{"formula": "amorphous Hf47Si31Zr22 oxide", "xc": "r2SCAN+rVV10", "remark": "a learned potential made the glass; this method failed its lab check; its conductivities tend to be low", "κ_AF at 600 K [W m⁻¹ K⁻¹]": 0.872}
{"formula": "a-Ge25As14Se61", "xc": "r2SCAN+rVV10", "remark": "a learned potential made the glass; this method failed its lab check; its conductivities tend to be low", "κ_AF at 100 K [W m⁻¹ K⁻¹]": 0.132, "κ_AF at 150 K [W m⁻¹ K⁻¹]": 0.142, "κ_AF at 200 K [W m⁻¹ K⁻¹]": 0.146, "κ_AF at 250 K [W m⁻¹ K⁻¹]": 0.149, "κ_AF at 400 K [W m⁻¹ K⁻¹]": 0.151, "κ_AF at 500 K [W m⁻¹ K⁻¹]": 0.152}
{"formula": "amorphous Ge35As30S35", "xc": "r2SCAN+rVV10", "remark": "a learned potential made the glass; this method failed its lab check; its conductivities tend to be low", "κ_AF at 100 K [W m⁻¹ K⁻¹]": 0.192, "κ_AF at 150 K [W m⁻¹ K⁻¹]": 0.211, "κ_AF at 200 K [W m⁻¹ K⁻¹]": 0.219, "κ_AF at 250 K [W m⁻¹ K⁻¹]": 0.223, "κ_AF at 400 K [W m⁻¹ K⁻¹]": 0.229, "κ_AF at 500 K [W m⁻¹ K⁻¹]": 0.230}
{"formula": "a-Si0.62Ca0.38O1.138N0.321", "xc": "r2SCAN+rVV10", "remark": "a learned potential made the glass; this method failed its lab check; its conductivities tend to be low", "κ_AF at 100 K [W m⁻¹ K⁻¹]": 0.454, "κ_AF at 150 K [W m⁻¹ K⁻¹]": 0.625, "κ_AF at 200 K [W m⁻¹ K⁻¹]": 0.738, "κ_AF at 250 K [W m⁻¹ K⁻¹]": 0.815, "κ_AF at 400 K [W m⁻¹ K⁻¹]": 0.947, "κ_AF at 500 K [W m⁻¹ K⁻¹]": 0.992}
{"formula": "amorphous 75.8TiO2·24.2La2O3", "xc": "r2SCAN+rVV10", "remark": "a learned potential made the glass; this method failed its lab check; its conductivities tend to be low", "κ_AF at 600 K [W m⁻¹ K⁻¹]": 1.01}
{"formula": "a-Hf0.87Lu0.13O1.156N0.519", "xc": "r2SCAN+rVV10", "remark": "a learned potential made the glass; this method failed its lab check; its conductivities tend to be low", "κ_AF at 100 K [W m⁻¹ K⁻¹]": 0.417, "κ_AF at 150 K [W m⁻¹ K⁻¹]": 0.560, "κ_AF at 200 K [W m⁻¹ K⁻¹]": 0.669, "κ_AF at 250 K [W m⁻¹ K⁻¹]": 0.749, "κ_AF at 400 K [W m⁻¹ K⁻¹]": 0.878, "κ_AF at 500 K [W m⁻¹ K⁻¹]": 0.919}
{"formula": "a-Si0.6Mg0.4O0.625N0.65", "xc": "r2SCAN+rVV10", "remark": "a learned potential made the glass; this method failed its lab check; its conductivities tend to be low", "κ_AF at 600 K [W m⁻¹ K⁻¹]": 1.50}
{"formula": "a-Ga24Sb9Se67", "xc": "r2SCAN+rVV10", "remark": "a learned potential made the glass; this method failed its lab check; its conductivities tend to be low", "κ_AF at 100 K [W m⁻¹ K⁻¹]": 0.151, "κ_AF at 150 K [W m⁻¹ K⁻¹]": 0.162, "κ_AF at 200 K [W m⁻¹ K⁻¹]": 0.166, "κ_AF at 250 K [W m⁻¹ K⁻¹]": 0.168, "κ_AF at 400 K [W m⁻¹ K⁻¹]": 0.171, "κ_AF at 500 K [W m⁻¹ K⁻¹]": 0.171}
{"formula": "amorphous Zn42Ge25In17Al16 oxide", "xc": "r2SCAN+rVV10", "remark": "a learned potential made the glass; this method failed its lab check; its conductivities tend to be low", "κ_AF at 600 K [W m⁻¹ K⁻¹]": 0.821}
{"formula": "amorphous 68.4TiO2·23.7La2O3·7.9Al2O3", "xc": "r2SCAN+rVV10", "remark": "a learned potential made the glass; this method failed its lab check; its conductivities tend to be low", "κ_AF at 100 K [W m⁻¹ K⁻¹]": 0.413, "κ_AF at 150 K [W m⁻¹ K⁻¹]": 0.586, "κ_AF at 200 K [W m⁻¹ K⁻¹]": 0.714, "κ_AF at 250 K [W m⁻¹ K⁻¹]": 0.806, "κ_AF at 400 K [W m⁻¹ K⁻¹]": 0.957, "κ_AF at 500 K [W m⁻¹ K⁻¹]": 1.00}
{"formula": "amorphous 33.5HfO2·29.2TiO2·29.2ZrO2·8.1Y2O3", "xc": "r2SCAN+rVV10", "remark": "a learned potential made the glass; this method failed its lab check; its conductivities tend to be low", "κ_AF at 100 K [W m⁻¹ K⁻¹]": 0.445, "κ_AF at 150 K [W m⁻¹ K⁻¹]": 0.636, "κ_AF at 200 K [W m⁻¹ K⁻¹]": 0.777, "κ_AF at 250 K [W m⁻¹ K⁻¹]": 0.878, "κ_AF at 400 K [W m⁻¹ K⁻¹]": 1.04, "κ_AF at 500 K [W m⁻¹ K⁻¹]": 1.09}
{"formula": "a-Si74C13N13 (2.398 g/cc)", "xc": "r2SCAN+rVV10", "remark": "a learned potential made the glass; this method failed its lab check; its conductivities tend to be low", "κ_AF at 100 K [W m⁻¹ K⁻¹]": 0.417, "κ_AF at 150 K [W m⁻¹ K⁻¹]": 0.583, "κ_AF at 200 K [W m⁻¹ K⁻¹]": 0.683, "κ_AF at 250 K [W m⁻¹ K⁻¹]": 0.745, "κ_AF at 400 K [W m⁻¹ K⁻¹]": 0.829, "κ_AF at 500 K [W m⁻¹ K⁻¹]": 0.852}
{"formula": "amorphous 76SiO2·24MgO", "xc": "r2SCAN+rVV10", "remark": "a learned potential made the glass; this method failed its lab check; its conductivities tend to be low", "κ_AF at 600 K [W m⁻¹ K⁻¹]": 1.13}
{"formula": "amorphous Ge9Se91", "xc": "r2SCAN+rVV10", "remark": "a learned potential made the glass; this method failed its lab check; its conductivities tend to be low", "κ_AF at 600 K [W m⁻¹ K⁻¹]": 0.129}
{"formula": "amorphous 73Ta2O5·27Al2O3", "xc": "r2SCAN+rVV10", "remark": "a learned potential made the glass; this method failed its lab check; its conductivities tend to be low", "κ_AF at 600 K [W m⁻¹ K⁻¹]": 0.813}
{"formula": "amorphous 83.5In2O3·16.5SiO2", "xc": "r2SCAN+rVV10", "remark": "a learned potential made the glass; this method failed its lab check; its conductivities tend to be low", "κ_AF at 100 K [W m⁻¹ K⁻¹]": 0.432, "κ_AF at 150 K [W m⁻¹ K⁻¹]": 0.561, "κ_AF at 200 K [W m⁻¹ K⁻¹]": 0.648, "κ_AF at 250 K [W m⁻¹ K⁻¹]": 0.707, "κ_AF at 400 K [W m⁻¹ K⁻¹]": 0.795, "κ_AF at 500 K [W m⁻¹ K⁻¹]": 0.821}